First-principles data

CuV$_2$O$_6$ (space group P$\bar{1}$); r2SCAN meta-GGA; net magnetic moment μ: 0.11 μ_B/atom
Sc$_2$CrRh$_5$B$_2$ (space group P4/mbm); r2SCAN meta-GGA; net magnetic moment μ: 0.00 μ_B/atom
CsCl-type MnRh; r2SCAN meta-GGA (remark: the magnetic order is undecided); net magnetic moment μ: 0.00 μ_B/atom
Ni$_5$Ir (space group Cm); r2SCAN meta-GGA; net magnetic moment μ: 0.71 μ_B/atom
La$_2$Ni$_3$MnGe$_4$ (space group P$\bar{4}$m2); HSE06 hybrid DFT; net magnetic moment μ: 0.43 μ_B/atom
RbWO$_3$ (space group Pm$\bar{3}$m); r2SCAN meta-GGA (remark: the magnetic order is undecided); net magnetic moment μ: 0.02 μ_B/atom
Mn$_2$O(BO$_3$) (space group P2$_1$/c); r2SCAN+U; net magnetic moment μ: 0.00 μ_B/atom
(001)-oriented Fe$_3$Co$_4$ surface (space group I4/mmm), thickness t = 9.8 Å; DFT (PBEsol); net magnetic moment μ: 2.12 μ_B/atom